Computed values

Compound & Space group & Theory & Energy of the highest-frequency phonon mode [meV] \\
\hline
WPt & Pmma, No. 51 & r2SCAN & 25 \\